Simulation summary

compound; symmetry; method; remark; ΔE_mix vs. Cmcm ZrTi₂N₄ and Cmcm ZrV₂N₄ [meV per atom]
orthorhombic ZrTiVN₄; Cmc2₁, no. 36; r2SCAN+D3(BJ); doubtful: the cell and its end members may not have kept one structure; -11.67